{"formula": "CrCuSr2O3S", "sg": "No. 129", "xc": "r²SCAN and HSE06", "wavenumber of the highest-lying longitudinal polar phonon [cm^-1]": 704}
{"formula": "(11-1)-oriented ordered AgAlTe1.5S0.5 surface", "sg": "No. 5", "case": "top layer AlTe, then Te, from the bulk band edges", "xc": "r²SCAN+rVV10", "surface EA [eV]": 3.80}
{"formula": "Ba2CaTeO6", "sg": "Fm-3m", "case": "Ca on Ba's site", "xc": "r²SCAN with HSE06 band edges", "(1+/0) thermodynamic transition level above the valence band edge [eV]": 0.64, "donor ionization energy (1+/0) [eV]": 4.58, "(0/2-) thermodynamic transition level above the valence band edge [eV]": 4.62}
{"formula": "SiGe (Ge content 56.25%)/SiGe (Ge content 18.75%) interface, strained to Si0.5Ge0.5 (001)", "xc": "HSE06 + SOC", "conduction band offset (second layer relative to the first layer) [eV]": -0.358, "valence band offset (first layer relative to the second layer) [eV]": 0.241, "calculated band gap Eg of the first layer [eV]": 0.966, "calculated band gap Eg of the second layer [eV]": 0.849}
{"formula": "Al2BiS4", "sg": "No. 126", "case": "electrons", "xc": "HSE06 + SOC", "thermopower at 900 K for a doping level of 1e+18 cm⁻³ [uV/K]": -699, "thermopower at 900 K for a doping level of 1e+19 cm⁻³ [uV/K]": -501, "thermopower at 900 K for a doping level of 1e+20 cm⁻³ [uV/K]": -301, "thermopower at 900 K for a doping level of 1e+21 cm⁻³ [uV/K]": -93}
{"formula": "PtTbGe2", "sg": "No. 71", "xc": "r2SCAN", "number of electrons in occupied 5d states per Tb atom": 2.2, "band center ε_5d − EF of occupied Tb states [eV]": -3.08, "number of electrons in occupied 5d states per Pt atom": 8.9, "band center ε_5d − EF of occupied Pt states [eV]": -4.42, "number of electrons in occupied 4s states per Ge atom": 1.4, "band center ε_4s − EF of occupied Ge states [eV]": -9.25}
{"formula": "Sn2ZnAgBa", "sg": "No. 119", "xc": "r2SCAN", "real part of the relative permittivity at 633 nm": 6.1, "imaginary permittivity ε″ at 633 nm": 17}
{"formula": "Al2GaW", "sg": "No. 139", "xc": "MACE-MPA-0 (machine-learned potential)", "remark": "doubtful: the cell is unstable against strain in DFT", "elastic stiffness coefficient c11 [GPa]": 182.4, "elastic stiffness coefficient c12 [GPa]": 183.9, "elastic stiffness coefficient c13 [GPa]": 73.97, "elastic stiffness coefficient c33 [GPa]": 356.5, "elastic stiffness coefficient c44 [GPa]": 106.2}
{"formula": "V4Bi3YO16", "sg": "No. 21", "xc": "r2SCAN", "wavenumber of the highest-lying longitudinal polar phonon [cm^-1]": 938}
{"formula": "ZrScCuS4", "sg": "No. 74", "xc": "r2SCAN", "calculated band gap [eV]": 0.08}
{"formula": "vanadium dioxyfluoride", "sg": "No. 62", "case": "holes", "xc": "HSE06 + SOC", "thermopower at 900 K for a doping level of 1e+18 cm⁻³ [uV/K]": 810, "thermopower at 900 K for a doping level of 1e+19 cm⁻³ [uV/K]": 612, "thermopower at 900 K for a doping level of 1e+20 cm⁻³ [uV/K]": 414, "thermopower at 900 K for a doping level of 1e+21 cm⁻³ [uV/K]": 217}
{"formula": "C13H16N2O3", "sg": "No. 2", "xc": "r²SCAN+rVV10", "second-order elastic constant C44 [GPa]": 8.3, "second-order elastic constant C55 [GPa]": 12.3, "second-order elastic constant C66 [GPa]": 5.6, "second-order elastic constant C14 [GPa]": 3.4, "second-order elastic constant C15 [GPa]": -0.2, "second-order elastic constant C16 [GPa]": -2.3}
{"formula": "YGeSe", "sg": "P4/nmm", "xc": "r2SCAN", "remark": "metallic, and in good metals electrons carry most of the heat", "bulk modulus divided by modulus of rigidity": 1.62, "compressional wave velocity [km s⁻¹]": 4.89, "transverse elastic wave velocity vt [km s⁻¹]": 2.84, "average sound speed v_avg [km s⁻¹]": 3.15, "Debye temperature [K]": 332, "amorphous limit of the lattice thermal conductivity [W m⁻¹ K⁻¹]": 0.74}
{"formula": "Sc5Se4", "sg": "No. 87", "xc": "r²SCAN, from the Fermi surface", "average Drude plasma frequency [eV]": 1.93}
{"formula": "Ti3PtC", "sg": "Cmcm", "xc": "r2SCAN", "width of the photon-energy range with hyperbolic dispersion [eV]": 0.00, "interband ε2 averaged over 800–2500 nm": 42}
{"formula": "HfBa2OS3", "sg": "No. 71", "xc": "rSCAN", "remark": "doubtful: it includes the strain energy of another functional's geometry", "E_f [eV per atom]": -2.58}
{"formula": "rutile SnO2", "sg": "P42/mnm", "xc": "r²SCAN+rVV10", "magnetic moment per atom [μB per atom]": 0.00}
{"formula": "(110)-oriented cadmium diarsenide surface", "sg": "No. 98", "case": "top layer a half layer of Cd, then 2 As", "xc": "r²SCAN+rVV10", "surface relaxation Δz of the outer Cd atoms (relative to the slab center, outward positive) [angstrom]": -0.61}
{"formula": "Ga3AlO6", "sg": "P-1", "case": "interstitial Al, in the growth that favours it most", "xc": "r²SCAN with HSE06 band edges", "remark": "further charges may be stable", "E_f(q = +3, EF = E_VBM) [eV]": -4.82}
{"formula": "Al3MnMg2S8", "sg": "No. 166", "xc": "r2SCAN", "u_rms,∥c(Mg, 298 K) [angstrom]": 0.098, "Mg RMS displacement ⊥ c at 298 K [angstrom]": 0.096, "u_rms,∥c(Mn, 298 K) [angstrom]": 0.087, "Mn RMS displacement ⊥ c at 298 K [angstrom]": 0.092, "u_rms,∥c(Al, 298 K) [angstrom]": 0.099, "Al RMS displacement ⊥ c at 298 K [angstrom]": 0.094}
{"formula": "Sr2Ni4InSn3", "sg": "P-4m2", "xc": "r2SCAN", "DOS(EF) [per eV per atom]": 0.64}
{"formula": "Zn9NiMn2", "sg": "No. 2", "xc": "r2SCAN", "bare plasma frequency ωpl [eV]": 4.19, "rms electron group velocity at EF [×10⁵ m/s]": 5.55, "ρλ [×10⁻¹⁶ Ω m²]": 16.8, "ħω_p,min [eV]": 3.85, "max. plasma freq. [eV]": 4.54, "ρ × λ (best axis) [×10⁻¹⁶ Ω m²]": 14.7}
{"formula": "discandium carbide", "sg": "No. 227", "xc": "PBEsol", "bulk modulus K [GPa]": 86}
{"formula": "Bi2MnZr3Hf3", "sg": "No. 189", "xc": "r2SCAN", "partial DOS of Hf 5d states at EF per eV and Hf atom": 0.52, "partial DOS of Zr 4d states at EF per eV and Zr atom": 0.60, "partial DOS of Mn 3d states at EF per eV and Mn atom": 0.40, "partial DOS of Bi 6s states at EF per eV and Bi atom": 0.003, "partial DOS of Bi 6p states at EF per eV and Bi atom": 0.048}